1. TlInS2-II: r2SCAN+rVV10 lowest optical phonon frequency ω_opt(Γ) 46 cm⁻¹, maximum zone-center phonon frequency with LO-TO splitting 289 cm⁻¹
2. tetragonal BaWO4: GGA-PBEsol G_VRH 25.09 GPa, Hill Young's modulus E_H 66.47 GPa, C11 98.06 GPa, C12 59.62 GPa, C13 44.00 GPa, C33 83.09 GPa
3. CsTlCd2Br6 (space group Fm-3m): HSEsol magnetic moment 0.00 μB/atom
4. CsLaBe4N4 (space group P4/mcc): r2SCAN+rVV10 ρ 4.67 g/cm³, E_compound − E_competing phases 195 meV atom⁻¹, cohesive energy (E_coh) 4.97 eV/atom
5. SrAg2I4 (space group I422): r2SCAN+rVV10 wavenumber of the softest optical phonon 37 cm⁻¹, maximum vibrational wavenumber 142 cm⁻¹
6. LuTa4B5 (space group Imma): GGA-PBE ρ 12.62 g/cm³, E_compound − E_competing phases 29 meV atom⁻¹, cohesive energy (E_coh) 7.53 eV/atom, total density of states (TDOS) at E_F 0.29 per eV per atom
7. Rb3LuF6 (space group I4/mmm): r2SCAN+rVV10 (remark: without LO-TO splitting) ω_max(Γ) 528 cm⁻¹
8. K2In2SiS4 (space group P21212): r²SCAN mean atomic volume 29.9 Å3/atom